DFT results

- TiSi on Si(111), with segregated Sc: r2SCAN with HSE06 band edges (remark: this method failed its lab check) electron barrier 0.44 eV, hole barrier 0.68 eV
- TiSi2 in contact with InAlP2(001): r2SCAN with HSE06 band edges (remark: this method failed a lab check: a barrier's change between two contacts on one III–V crystal; this method failed a lab check: a barrier's change between two nitrides or other such compounds on Si or Ge) electron barrier 0.94 eV, hole barrier 1.29 eV
- Zr on F-terminated diamond(001): r2SCAN with HSE06 band edges (remark: this method failed its lab check) electron barrier 0.54 eV, hole barrier 4.75 eV
- Ag(100) deposited on KHgF3(100): r2SCAN+rVV10 with HSE06 band edges (remark: this method failed a lab check: a barrier's change between two metals on one substrate) electron barrier 0.90 eV, hole barrier 1.27 eV
- Al(111) contact to 1L GaTe: r2SCAN+rVV10 with HSE06 band edges (remark: this method failed a lab check: a barrier's change between two contacts, against spectra) electron barrier 0.561 eV, hole barrier 1.562 eV
- NbP(001) deposited on In2Si2O7(010), fit 3: r2SCAN+rVV10 with HSE06 band edges (remark: this method failed a lab check: a barrier's change between two metals on one substrate) electron barrier 0.716 eV, hole barrier 4.06 eV
- amorphous Ti0.7Ca0.3O1.7 on 4H-SiC: r2SCAN with hybrid band edges (remark: a learned potential made the glass; this method failed a lab check: barrier for electrons) electron barrier -0.303 eV
- Fm-3m Pt(111) on P6/mmm Li3N(11-20), fit 3: r2SCAN+rVV10 with HSE06 band edges (remark: this method failed a lab check: a barrier's change between two metals on one substrate) electron barrier 1.15 eV, hole barrier 0.853 eV
- Cr(110) bonded to Ti-terminated PbTiO3(100) (tetragonal perovskite structure): r2SCAN+rVV10 with HSE06 band edges electron barrier 0.16 eV
- Ta2Si in contact with Si(100), with interfacial Y: r2SCAN with HSE06 band edges (remark: this method failed its lab check) electron barrier 0.22 eV, hole barrier 0.90 eV
- Fm-3m Ni(111) on P63/mmc Li3P(0001): r2SCAN+rVV10 with HSE06 band edges (remark: this method failed a lab check: a barrier's change between two metals on one substrate) electron barrier -0.15 eV, hole barrier 1.44 eV
- La(001) bonded to YF3(001) (β-YF3 structure): r2SCAN+rVV10 with HSE06 band edges electron barrier 2.45 eV
- Cu3Au(110) deposited on HfS3(001): r2SCAN+rVV10 with HSE06 band edges (remark: this method failed a lab check: a barrier's change between two metals on one substrate) electron barrier 0.69 eV, hole barrier 1.24 eV
- Ag(110) deposited on ZnGeAs2(101), fit 2: r2SCAN+rVV10 with HSE06 band edges (remark: this method failed a lab check: a barrier's change between two metals on one substrate) electron barrier 0.721 eV, hole barrier 0.300 eV
- Au(111) bonded to YF3(001) (β-YF3 structure): r2SCAN+rVV10 with HSE06 band edges electron barrier 5.30 eV
- YRh2(110) deposited on InTaO4(010), fit 2: r2SCAN+rVV10 with HSE06 band edges (remark: this method failed a lab check: a barrier's change between two metals on one substrate) electron barrier 1.28 eV, hole barrier 4.08 eV
- TiSi2 on H-terminated diamond(001): r2SCAN with HSE06 band edges (remark: this method failed its lab check) electron barrier 4.96 eV, hole barrier 0.34 eV
- Ag(001) on C(111) (diamond structure): r2SCAN+rVV10 with HSE06 band edges electron barrier 3.69 eV
- TaC(100) deposited on PtAs2(100): r2SCAN+rVV10 with HSE06 band edges (remark: this method failed a lab check: a barrier's change between two metals on one substrate) electron barrier 0.45 eV
- Ti3Al(10-10) deposited on triclinic HfZrO4(110) [baddeleyite (110)]: r2SCAN+rVV10 with HSE06 band edges (remark: this method failed a lab check: a barrier's change between two metals on one substrate) electron barrier 1.19 eV, hole barrier 4.17 eV
- Ti2Pd3 in contact with β-Ga2O3(001): r2SCAN with HSE06 band edges (remark: this method failed its lab check) electron barrier 0.05 eV, hole barrier 4.14 eV
- P-6m2 WC(10-10) on P-3m1 Ge2As2Te5(0001): r2SCAN+rVV10 with HSE06 band edges (remark: this method failed a lab check: a barrier's change between two metals on one substrate) electron barrier 0.133 eV, hole barrier 0.318 eV
- Nb(110) deposited on AlN(10-10): r2SCAN+rVV10 with HSE06 band edges (remark: this method failed a lab check: a barrier's change between two metals on one substrate) electron barrier 2.54 eV, hole barrier 3.11 eV
- Sb2Te(0001) deposited on ferroelectric orthorhombic ZrO2(100): r2SCAN+rVV10 with HSE06 band edges (remark: this method failed a lab check: a barrier's change between two metals on one substrate) electron barrier 1.67 eV, hole barrier 3.83 eV